[derived from the RPA on formation and cohesion (on PBEsol's orbitals)] B2 NiIn: E_form(RPA) of the compound, normalized to one In atom = -0.29 eV